DFT (r2SCAN) gives intermetallic ScMnPb (No. 194) a conventional cell volume (6 atoms) of 124.2 Å³.
PET-OMat-S (machine-learned potential) predicts that intermetallic La2RhPt3Sn4 (No. 115) has a unit cell volume (Z = 1) of 228.6 Å³.
DFT (r2SCAN) predicts that CsK2Fe8Te8 (cesium potassium iron telluride) (No. 71) has a cell volume V (38 atoms) of 1101 Å³ and a volume per atom of 28.97 Å³.
DFT (PBE) gives ordered Hf0.5Ti0.5N (No. 164) a volume of the conventional unit cell of 44.58 Å³ and a number of atoms in the cell of 4.
DFT (PBEsol) gives Al3As2Sb (No. 119) a unit cell volume (12 atoms) of 298.4 Å³.
DFT (PBEsol) predicts that PbSnO3 (lead tin oxide) (No. 99) has a cell volume of 68.65 Å³ and a number of formula units Z of 1.
PET-OMAD-S (machine-learned potential) predicts that NaAgTa2N4 (sodium silver tantalum nitride) (No. 82) has a unit cell volume (Z = 2) of 236.1 Å³.
DFT (r2SCAN) predicts that intermetallic BaPd2GaSn (No. 129) has a conventional cell volume (10 atoms) of 227.2 Å³.
r2SCAN+D4 predicts that EuCd2P2 (europium cadmium phosphide) (No. 164) has a conventional cell volume of 114.2 Å³ and a number of atoms in the cell of 5.
SG4 gives GaHgSbTe (No. 160) a cell volume (hexagonal axes, Z = 3) of 374.8 Å³.
HISS gives intermetallic TiV2Mo (No. 225) a volume of the unit cell (Z = 4) of 229.8 Å³ and a volume per atom of 14.36 Å³.
DFT (LDA) gives In2GaAl3P6 (indium gallium aluminum phosphide) (No. 8) a unit cell volume of 519.5 Å³ and a number of formula units Z of 2.
DFT (PBEsol) predicts that BaSrCu2S2F2 (P4mm) has a unit-cell volume of 138.2 Å³ and a number of formula units Z of 1.
DFT (r2SCAN) predicts that NbFeRh2 (P4/mmm) has a unit-cell volume of 58.12 Å³ and a number of atoms in the cell of 4.
DFT (PBEsol) predicts that ScAgTe2 (scandium silver telluride) (No. 160) has a unit cell volume (hexagonal axes) of 337.1 Å³ and a number of formula units Z of 3.
r2SCAN+rVV10 predicts that La3NbS5 (lanthanum niobium sulfide) (No. 12) has a unit cell volume of 2073 Å³, a number of atoms in the cell of 90 and a volume per atom of 23.03 Å³.